DFT results

Formula & Functional & Interfacial energy [J m-2] \\
\hline
Ti2Ga on top of ZnO(0001) & r²SCAN & -3.46 \\
Pd5B2 on ZnO(000-1) & r²SCAN & 1.19 \\
Nb on top of GaP(001) & r²SCAN & -0.56 \\
WRh3 on Si(110) & r²SCAN & -0.24 \\
PtCoO2 on top of AlN(0001) & r²SCAN & -3.57 \\
Zr5Si3 on Si(111), with segregated P & r²SCAN & 0.20 \\
V on top of InAlP2(110) & r²SCAN & 0.00 \\
Tm on top of AlGaSb2(001) & r²SCAN & -2.00 \\
ErSi on top of Si(111), with Zn segregation & r²SCAN & 0.89 \\
Sb on top of InAlAs2(001) & r²SCAN & 0.48 \\
Er3Si5 on top of InGaP2(110) & r²SCAN & -0.19 \\
CoSi2 on ZnO(10-10) & r²SCAN & 0.99 \\